Simulation summary

r2SCAN meta-GGA run on MgCu3Ga2 (P63/mmc), (10-10) surface, 3.6 Å film finished: nearest-neighbor distance averaged over all atoms = 2.476 Å, slab thickness between the outermost nuclei = 3.297 Å, smallest interatomic separation = 2.365 Å
r2SCAN meta-GGA run on GeO2 (Pbcn) finished: me* (DOS) = 0.26 m_0, Nc at room temperature = 3.4e+18 cm^-3, energy separation between the two lowest conduction bands = 1.32 eV, effective mass of a hole (m*h) = 2.6 m_0, mdh* = 5.1 m_0, effective density of states in the valence band at room temperature = 2.9e+20 cm^-3
r2SCAN meta-GGA run on NiPd3Zn intermetallic (C2/c) finished: μ0M = 0.20 T, P(EF) = -55 %
r²SCAN shifted to the HSE06 gap run on RaLaF5 (radium lanthanum fluoride) (C2/c) finished: energy at which direct absorption first reaches 1 per micrometre = 9.01 eV, theoretical onset energy in excess of the band gap Eg = 0.06 eV, energy at which direct absorption first reaches 10 per micrometre = 9.15 eV, direct absorption coefficient at 589 nm = 0.00 per μm, theoretical maximum power conversion efficiency of a 0.5 μm thick solar cell from direct absorption = 0.0 %
r²SCAN+rVV10 with HSE06 band edges run on cubic ZnS(100)/orthorhombic K2Se3(010) stack finished: valence-band edge of the film above that of the substrate = -0.33 eV, conduction-band edge of the film above that of the substrate = 1.59 eV
PET-OMat (a learned potential that was trained on PBE), at its own relaxed structure and not DFT's run on orthorhombic CaCl2 (Pnnm) finished: formation energy from the elements = -2.40 eV atom⁻¹; vs measured: formation enthalpy -795.8 kJ/mol, or -2.749 eV/atom
r2SCAN meta-GGA run on LaSc3Al8 intermetallic (P3m1), neutral scandium-site vacancy (VSc) (next to 12 Al, 1 La and 3 Sc), 36-atom cell finished: DOS near EF (about ±0.4 eV) = 0.541 states/eV per atom
DFT (PBEsol) run on Zr6Zn2P (zirconium zinc phosphide) (P-62m) finished: formation energy from the elements = -0.52 eV atom⁻¹
HSE06 hybrid DFT run on Cu2ZnSiTeS3 (Cm) finished: theoretical minimum direct energy gap = 1.94 eV, theoretical band gap including spin-orbit coupling = 1.87 eV
HSE06 hybrid DFT run on BeZnSi2Bi4 (I-4) finished: theoretical band gap = 0.17 eV
r²SCAN+rVV10 with HSE06 band edges run on Cu3Ga3Te4Se2 (C2), substitutional nitrogen on the selenium site (NSe), site 4c at 0.16 0.75 0.66, in the growth that favours it most finished: energy of formation for net charge 0 with the electron chemical potential at the VBM = 2.41 eV, energy of formation for net charge -1 with the electron chemical potential at the VBM = 2.44 eV
AM05 run on CuRh2Pt (I4/mmm) finished: average band velocity magnitude at EF = 2.829 10⁵ m/s
r²SCAN+rVV10 with HSE06 band edges run on ZrGeTe4 (Cmc21), As on Te's site, site 4a at 0 0.48 0.47, in the growth that favours it most finished: energy of formation for net charge 0 with the electron chemical potential at the VBM = 0.76 eV, energy of formation for net charge -1 with the electron chemical potential at the VBM = 0.79 eV, energy of formation for net charge -3 with the electron chemical potential at the VBM = 2.85 eV
r2SCAN meta-GGA run on BaCu2Ga5 intermetallic (Immm) finished: plasma frequency ωp = 4.98 eV, RMS Fermi velocity = 7.25 ×10⁵ m/s, bulk resistivity × electron mean free path = 15.4 ×10⁻¹⁶ Ω m², lowest Drude plasma frequency = 4.33 eV, maximum plasma energy ħω_p = 5.72 eV, ρ × λ (best axis) = 12.4 ×10⁻¹⁶ Ω m²
SG4 run on K6O2S (P-31m), at 6 GPa finished: min. optical phonon freq. at Γ (imag. as negative) = -111.6 1/cm
r2SCAN meta-GGA run on Bi3Mg2Sb3O14 (R-3m) finished: average QTAIM atomic volume of Bi = 17.2 Å3, average QTAIM atomic volume of Mg = 5.2 Å3, average QTAIM atomic volume of Sb = 8.9 Å3, average QTAIM atomic volume of O = 13.7 Å3